DFT results

We ran r²SCAN on Mg3Sn (space group P63/mmc) and found that its volume of the unit cell (8 atoms) is 177.4 Å³.

We ran r²SCAN on rhombohedral NiAlSi (space group R-3m, no. 166) and found that its conventional cell volume (hexagonal axes, Z = 6) is 248.0 Å³.

We ran HSE on rhombohedral BaPdSn2 (space group R-3m, no. 166) and found that its cell volume (hexagonal axes) is 344.8 Å³ and its number of atoms in the cell is 12.

We ran r²SCAN on tetragonal Sr2YPd4Sb3 (space group P-4m2, no. 115) and found that its cell volume V (Z = 1) is 239.4 Å³ and its volume per atom is 23.94 Å³.

We ran GGA-PBE on cristobalite-type BPO4 (space group I-4) and found that its volume of the conventional unit cell (12 atoms) is 130.4 Å³.

When monoclinic Co10Pd5Ni (space group Pm, no. 6) is calculated with EAM (force field), the volume of the unit cell is 198.7 Å³ and the number of formula units Z is 1.

We ran GGA-PBEsol on monoclinic Ta2Ir3Co3 (space group Pm, no. 6) and found that its cell volume is 106.1 Å³ and its number of atoms in the cell is 8.

We ran GGA-PBE on triclinic Ge3CSi16 (space group P1, no. 1) and found that its cell volume (20 atoms) is 393.2 Å³.

We ran EAM (force field) on tetragonal W2FePt9 (space group P4/mmm, no. 123) and found that its unit cell volume (Z = 1) is 182.3 Å³.

We ran r²SCAN on CaY3 (space group P-6m2) and found that its unit cell volume is 141.6 Å³ and its number of atoms in the cell is 4.

When monoclinic La3Cu2Cd4 (space group C2/m, no. 12) is calculated with PET-MAD-S 1.6 (machine-learned potential), the cell volume V is 429.8 Å³, the number of atoms in the cell is 18 and the volume per atom is 23.88 Å³.

We ran PET-OMat-S (machine-learned potential) on cubic Pd3Al (space group Pm-3m, no. 221) and found that its volume of the unit cell (4 atoms) is 59.47 Å³.